DFT results

Within WC, tetragonal RbSrH2F (space group P4/mmm) is found to have a lowest ω_opt(Γ) (< 0 if imaginary) of -88.56 cm^-1.